At the r²SCAN level, potassium dimolybdate(100) (P-1) (O termination above O and O) shows a tensile surface stress averaged over directions of 0.1 N/m.
According to PET-OMat-S (machine-learned potential), HfMnCoRh (F-43m) has a formation energy of -0.42 eV/atom.
According to r²SCAN, Au<sub>7</sub>In<sub>2</sub>Ga<sub>2</sub> (C2/m) (remark: doubtful: it relaxed to a cell whose proportions differ from the given one's by over 8%) has a density of states within about 0.4 eV of the Fermi level of 0.247 states/eV per atom.
At the r²SCAN level, LaMnIn<sub>5</sub> (P4/mmm) (under biaxial strain of +0.5% in the (100) plane) shows a net magnetic moment of 0.49 μB/atom.